orthorhombic Ba3BPS7 [Pnma] by r2SCAN+rVV10 → field gradient Vzz (B) 2.48 ×10²¹ V/m², field gradient's asymmetry (B) 0.13, quadrupole coupling size (B) 2.43 MHz, highest NQR line (B) 1.22 MHz, field gradient Vzz (P) -0.31 ×10²¹ V/m², field gradient's asymmetry (P) 0.81
SrYPt2 [P4/mmm] by r²SCAN → field gradient Vzz (Sr) -3.36 ×10²¹ V/m², field gradient's asymmetry (Sr) 0.00, quadrupole coupling size (Sr) 24.8 MHz, highest NQR line (Sr) 4.13 MHz, field gradient Vzz (Y) 3.94 ×10²¹ V/m², field gradient's asymmetry (Y) 0.00
Cs2VCl4F2 [C2/m] by r2SCAN+U+rVV10 → field gradient Vzz (F) 4.97 ×10²¹ V/m², field gradient's asymmetry (F) 0.20
orthorhombic SnCu3Ni4 [Pmma] by r²SCAN → field gradient Vzz (Sn) -4.12 ×10²¹ V/m², field gradient's asymmetry (Sn) 0.10
rhombohedral Rb3Cs5Cl8 [R-3m] by r2SCAN+rVV10 → field gradient Vzz (Rb) -0.84 ×10²¹ V/m², field gradient's asymmetry (Rb) 0.97, quadrupole coupling size (Rb) 2.73 MHz, highest NQR line (Rb) 1.56 MHz
monoclinic BiKCs2Cl6 [P2_1/c] by r2SCAN+rVV10 → field gradient Vzz (Cs) 2.89 ×10²¹ V/m², field gradient's asymmetry (Cs) 0.72, quadrupole coupling size (Cs) 0.240 MHz, highest NQR line (Cs) 0.049 MHz, field gradient Vzz (K) -0.32 ×10²¹ V/m², field gradient's asymmetry (K) 0.52
cubic Fe4PrP12 [Im-3] by r²SCAN → field gradient Vzz (Pr) 0.00 ×10²¹ V/m², field gradient Vzz (Fe) 2.68 ×10²¹ V/m², field gradient's asymmetry (Fe) 0.00, field gradient Vzz (P) -5.47 ×10²¹ V/m², field gradient's asymmetry (P) 0.70
AgZnMn4Se8 [F-43m] by r²SCAN → field gradient Vzz (Ag) 0.00 ×10²¹ V/m², field gradient Vzz (Zn) 0.00 ×10²¹ V/m², field gradient Vzz (Mn) -0.40 ×10²¹ V/m², field gradient's asymmetry (Mn) 0.00, quadrupole coupling size (Mn) 3.22 MHz, highest NQR line (Mn) 0.967 MHz
KPbCuCl4 [P21/m] by r2SCAN+rVV10 → field gradient Vzz (Cu) -2.67 ×10²¹ V/m², field gradient's asymmetry (Cu) 0.74, quadrupole coupling size (Cu) 14.2 MHz, highest NQR line (Cu) 7.74 MHz
hexagonal Ga2Pt4ZrSc [P-6m2] by r²SCAN → field gradient Vzz (Sc) -2.42 ×10²¹ V/m², field gradient's asymmetry (Sc) 0.00, quadrupole coupling size (Sc) 12.9 MHz, highest NQR line (Sc) 2.76 MHz, field gradient Vzz (Zr) -5.67 ×10²¹ V/m², field gradient's asymmetry (Zr) 0.00
CdGeP2 chalcopyrite by r²SCAN → field gradient Vzz (Cd) 5.18 ×10²¹ V/m², field gradient's asymmetry (Cd) 0.00, field gradient Vzz (Ge) 0.093 ×10²¹ V/m², field gradient's asymmetry (Ge) 0.00, quadrupole coupling size (Ge) 0.439 MHz, highest NQR line (Ge) 0.073 MHz
KLiYF5 [P21/c] by r²SCAN → field gradient Vzz (K) -1.15 ×10²¹ V/m², field gradient's asymmetry (K) 0.70, quadrupole coupling size (K) 1.68 MHz, highest NQR line (K) 0.904 MHz, field gradient Vzz (Li) 0.08 ×10²¹ V/m², field gradient's asymmetry (Li) 0.63
RbCmS4 [P4/nbm] by r2SCAN+rVV10 → field gradient Vzz (Rb) -4.46 ×10²¹ V/m², field gradient's asymmetry (Rb) 0.00, quadrupole coupling size (Rb) 14.4 MHz, highest NQR line (Rb) 7.20 MHz, field gradient Vzz (S) 25.6 ×10²¹ V/m², field gradient's asymmetry (S) 0.05
K2HAt [Pnma] by r2SCAN+rVV10 → field gradient Vzz (H) 0.034 ×10²¹ V/m², field gradient's asymmetry (H) 0.24, quadrupole coupling size (H) 0.0023 MHz, highest NQR line (H) 0.0019 MHz, field gradient Vzz (At) -5.38 ×10²¹ V/m², field gradient's asymmetry (At) 0.37
rhombohedral TbRbSe2 [R-3m] by r2SCAN+rVV10 → field gradient Vzz (Rb) -5.43 ×10²¹ V/m², field gradient's asymmetry (Rb) 0.00, quadrupole coupling size (Rb) 17.5 MHz, highest NQR line (Rb) 8.76 MHz, field gradient Vzz (Se) -0.136 ×10²¹ V/m², field gradient's asymmetry (Se) 0.00
orthorhombic SnNiSe4 [Imma] by r²SCAN → field gradient Vzz (Ni) -0.85 ×10²¹ V/m², field gradient's asymmetry (Ni) 0.65, quadrupole coupling size (Ni) 3.34 MHz, highest NQR line (Ni) 1.78 MHz, field gradient Vzz (Sn) -2.38 ×10²¹ V/m², field gradient's asymmetry (Sn) 0.25